DFT results

NbYN2Se (space group P-6m2) / DFT (PBEsol) / conventional cell volume 153.0 Å³ / number of atoms in the cell 10
Al2InGa2N5 (space group Cm) / SevenNet-0 (machine-learned potential) / conventional cell volume 194.8 Å³ / number of atoms in the cell 20
InSiO3 (space group P-31m) / DFT (r2SCAN) / volume of the unit cell (10 atoms) 135.0 Å³
Pd5Se (space group C2/m) / DFT (r2SCAN) / conventional cell volume (Z = 2) 184.6 Å³
Ni3Zn2O8 (space group P6_3mc) / r2SCAN+U+rVV10 / volume of the unit cell (26 atoms) 249.1 Å³
SiH3Cl (space group Cmc21) / PET-OMat-S+D3(BJ) (machine-learned potential) / conventional cell volume (Z = 4) 315.0 Å³
GaNbTiC (space group P-6m2) / hybrid DFT (HSE06) / unit-cell volume (Z = 2) 110.5 Å³
InPdTi6 (space group Pm-3) / DFT (r2SCAN) / volume of the conventional unit cell (8 atoms) 135.3 Å³ / volume per atom 16.91 Å³
RhHf3 (space group Cmcm) / DFT-LDA / conventional cell volume 298.7 Å³ / number of atoms in the cell 16
BaPtZn (space group P-6m2) / DFT (PBEsol) / volume of the unit cell 75.26 Å³ / number of atoms in the cell 3
ScTaC (space group Pmmn) / DFT (r2SCAN) / unit-cell volume (Z = 2) 92.76 Å³
SnNi (space group P6_3/mmc) / DFT (r2SCAN) / volume of the conventional unit cell 68.00 Å³ / number of formula units Z 2 / volume per atom 17.00 Å³
TaSiC2 (space group P3m1) / PET-OMat-S (machine-learned potential) / unit cell volume (4 atoms) 49.71 Å³ / volume per atom 12.43 Å³
SnF2 (space group P4_2/mnm) / PET-OMAD-S (machine-learned potential) / unit cell volume (6 atoms) 113.6 Å³
Y2Mg2O5 (space group P6_3/mmc) / DFT (PBEsol) / volume of the unit cell (Z = 2) 252.6 Å³
WZrGe (space group Pnma) / SevenNet-0 (machine-learned potential) (remark: doubtful: it relaxed to a cell whose proportions differ from the given one's by over 8%) / unit cell volume 215.3 Å³ / number of formula units Z 4
TaScO3S (space group C2/m) / r2SCAN+rVV10 / volume of the unit cell 313.7 Å³ / number of atoms in the cell 24
Cd3HgAs2I3 (space group Pa-3) / hybrid DFT (HSE06) / unit cell volume (Z = 8) 2289 Å³
SiAsH (space group R3m) / r2SCAN+rVV10 / unit cell volume (hexagonal axes) 174.7 Å³ / number of atoms in the cell 9
In2KCsF6 (space group R3) / SevenNet-l3i5 (machine-learned potential) / unit cell volume (hexagonal axes) 621.7 Å³ / number of formula units Z 3
POF (space group P1) / SevenNet-0+D3(BJ) (machine-learned potential) / cell volume V 108.1 Å³ / number of atoms in the cell 6
Au3Ti2 (space group C2/m) / EAM (force field) / unit-cell volume (10 atoms) 177.8 Å³
Cs2Au2SnS4 (space group Fddd) / r2SCAN+rVV10 / conventional cell volume (72 atoms) 2130 Å³ / volume per atom 29.58 Å³
SnSiO4 (space group Cmmm) / BLYP / cell volume V 128.9 Å³ / number of formula units Z 2
WTaHf2Si2 (space group Pmn2_1) / DFT (PBEsol) / unit-cell volume (Z = 2) 200.2 Å³ / volume per atom 16.68 Å³
Zn2La4O (space group Fd-3m) / DFT (r2SCAN) / volume of the conventional unit cell (Z = 16) 2827 Å³
PbCdAg2S2Se2 (space group Fmm2) / r2SCAN-L / cell volume V (Z = 4) 877.0 Å³
ZrHf3O8 (space group P-4m2) / PET-OMat-S (machine-learned potential) / cell volume 135.9 Å³ / number of formula units Z 1
Sn (space group P6_3/mmc) / DFT (r2SCAN) / volume of the conventional unit cell 282.7 Å³ / number of atoms in the cell 8
SnF3 (space group Fm-3m) / DFT (r2SCAN) / unit-cell volume 659.2 Å³ / number of atoms in the cell 32 / volume per atom 20.60 Å³
Ga10P8SbAs (space group Pm) / DFT (PBE) / unit cell volume 439.7 Å³ / number of formula units Z 1 / volume per atom 21.98 Å³
Sc2Sr2O5 (space group P4/mmm) / SCAN+rVV10 / volume of the unit cell 129.4 Å³ / number of formula units Z 1